First-principles data

Formula, Space group, Method, Result
B1 PbSe, -, rev-vdW-DF2, unit-cell volume 235.2 Å³; number of formula units Z 4
Zn3Rh2Mg2, C2/m, DFT-r2SCAN, volume of the unit cell (Z = 2) 205.5 Å³
PbCa3F8, Pm-3m, DFT-r2SCAN, unit cell volume (12 atoms) 173.4 Å³
cubic ZrPbO3, Pm-3m, DFT-PBEsol, cell volume V (Z = 1) 70.63 Å³